DFT results

DFT-PBEsol run on Hf2Si (I4/mcm) finished: volume of the conventional unit cell = 218.0 Å³, number of formula units Z = 4, volume per atom = 18.17 Å³
DFT-PBE run on SrCr2Co6P5 (Pmmn) finished: volume of the conventional unit cell = 357.3 Å³, number of atoms in the cell = 28
DFT-HSE06 run on V3Re (P4/mmm) finished: volume of the conventional unit cell (Z = 1) = 53.09 Å³, volume per atom = 13.27 Å³
DFT-r2SCAN run on ReOs3B4 (P-6m2) finished: volume of the conventional unit cell (8 atoms) = 82.96 Å³
PET-OMAD-S (machine-learned potential) run on YSc4N5 (C2/m) finished: volume of the conventional unit cell (20 atoms) = 235.7 Å³
r2SCAN+rVV10 run on C12H19BO3 (P-1) finished: volume of the conventional unit cell = 575.4 Å³, number of formula units Z = 2
DFT-PBE run on Na4Mg2CS2 (P4/mmm) finished: volume of the conventional unit cell (9 atoms) = 186.4 Å³
r2SCAN+rVV10 run on MgSc2HfTe6 (Fdd2) finished: volume of the conventional unit cell (80 atoms) = 2377 Å³
r2SCAN+rVV10 run on Ba2AgP (Fm-3m) finished: volume of the conventional unit cell (16 atoms) = 488.5 Å³
r2SCAN+rVV10 run on C15H16N2O6 (P2_1) finished: volume of the conventional unit cell = 703.6 Å³, number of atoms in the cell = 78, volume per atom = 9.020 Å³
DFT-r2SCAN run on MnPt2Al4 (R-3m) finished: volume of the conventional unit cell (hexagonal axes) = 323.0 Å³, number of atoms in the cell = 21
rev-vdW-DF2 run on hexagonal close-packed Mg finished: volume of the conventional unit cell (2 atoms) = 45.28 Å³, volume per atom = 22.64 Å³
DFT-r2SCAN run on Zr5C4Cl2 (P-3m1) finished: volume of the conventional unit cell (Z = 1) = 172.7 Å³
PET-OMAD-S (machine-learned potential) run on Ti3Ru2Os (P-3m1) finished: volume of the conventional unit cell = 85.12 Å³, number of formula units Z = 1
MACE-MPA-0 (machine-learned potential) run on InCuOS (R-3m) finished: volume of the conventional unit cell (hexagonal axes, Z = 6) = 363.3 Å³
DFT-r2SCAN run on Nb2V4Ga3C3 (C2/c) finished: volume of the conventional unit cell = 603.4 Å³, number of atoms in the cell = 48